First-principles data

CoLaP2Rh in I-4m2 by r2SCAN → states at the Fermi level per eV per atom of its element (La 5d) 0.61, states at the Fermi level per eV per atom of its element (La 4f) 0.11, states at the Fermi level per eV per atom of its element (Co 3d) 0.53, states at the Fermi level per eV per atom of its element (Rh 4d) 0.42, states at the Fermi level per eV per atom of its element (P 3p) 0.28
CaScTiPt2 in I-4m2 by r2SCAN → states at the Fermi level per eV per atom of its element (Ca 3d) 0.44, states at the Fermi level per eV per atom of its element (Sc 3d) 0.77, states at the Fermi level per eV per atom of its element (Ti 3d) 1.88, states at the Fermi level per eV per atom of its element (Pt 5d) 0.13
Cr4CuSe8 in F-43m by r2SCAN → states at the Fermi level per eV per atom of its element (Cu 3d) 0.43, states at the Fermi level per eV per atom of its element (Cr 3d) 0.38, states at the Fermi level per eV per atom of its element (Se 4p) 0.40
Zr2PtGa2 in P4/mbm by r2SCAN → states at the Fermi level per eV per atom of its element (Zr 4d) 0.57, states at the Fermi level per eV per atom of its element (Pt 5d) 0.14, states at the Fermi level per eV per atom of its element (Ga 4s) 0.010, states at the Fermi level per eV per atom of its element (Ga 4p) 0.11
C15 Pt2Tm by r2SCAN → states at the Fermi level per eV per atom of its element (Tm 5d) 0.57, states at the Fermi level per eV per atom of its element (Pt 5d) 0.29
CaPSn in P4/nmm by r²SCAN+rVV10 → states at the Fermi level per eV per atom of its element (Ca 3d) 0.075, states at the Fermi level per eV per atom of its element (Sn 5s) 0.042, states at the Fermi level per eV per atom of its element (Sn 5p) 0.30, states at the Fermi level per eV per atom of its element (P 3p) 0.23
Fe2C in P-31m by r2SCAN → states at the Fermi level per eV per atom of its element (Fe 3d) 0.76, states at the Fermi level per eV per atom of its element (C 2p) 0.11
Br7Cu2K3 in I4/mmm by r²SCAN+U+rVV10 → states at the Fermi level per eV per atom of its element (Cu 3d) 0.36, states at the Fermi level per eV per atom of its element (Br 4p) 0.25